crystal & symmetry & case & functional & remark & result \\
\hline
Y3Pt12Sb & P4/mmm & - & r2SCAN & - & shear modulus G 66.4 GPa; Young's modulus 179 GPa; Poisson's ratio 0.35; mass per unit volume 16.6 g/cc; incompressibility K 192 GPa; universal anisotropy index A^U 0.38 \\
a-Na0.2222Si0.2222O0.5556 & - & Cr at the Si position (CrSi), site average & r2SCAN & the same calculation in HSE06 failed its lab check; a learned potential made the glass & (2+/+) charge transition level above the VBM -0.63 eV; (+/0) charge transition level above the VBM 0.86 eV; (0/-) charge transition level above the VBM 2.89 eV; (-/2-) charge transition level above the VBM 4.26 eV \\
K2CdN12 & No. 12 & - & r2SCAN & - & electric field gradient (EFG) V_zz at potassium nuclei 0.69 ×10²¹ V/m²; quadrupole asymmetry parameter for potassium 0.13; K quadrupolar coupling magnitude 1.01 MHz; highest-frequency K NQR line 0.506 MHz; electric field gradient (EFG) V_zz at cadmium nuclei 6.77 ×10²¹ V/m²; quadrupole asymmetry parameter for cadmium 0.19 \\
AuCuPdLa & No. 160 & - & r2SCAN & - & Pd–Cu nearest-neighbor distance 2.59 angstrom; Cu–Au nearest-neighbor distance 2.66 angstrom; La–Pd nearest-neighbor distance 3.12 angstrom \\